- Cs2AgAlSb2 in #72: r²SCAN+rVV10 shifted to the HSE06 gap long-wavelength index of refraction 3.04, high-frequency dielectric constant ε∞ 9.26, index of refraction at 589 nm 3.66, birefringence in the long-wavelength limit 0.431, birefringence at 589 nm 0.751, direct-transition absorption onset at α = 1 × 10⁴ cm⁻¹ 1.39 eV
- Pb6SSe5 in #12, -1% isotropic strain within the (100) plane: PBEsol frequency of the lowest Γ-point optical mode (negative values denote imaginary frequencies) 43.29 cm^-1
- ZrVO4F in #12: r²SCAN CBM effective mass 1.70 m₀
- SrPdZn2 in R3m: r²SCAN N(EF) 0.47 per eV per atom